optB88-vdW gives CaYScTe<sub>2</sub>Se<sub>2</sub> in P2/m, no. 10 a unit cell volume (Z = 1) of 207.0 Å³.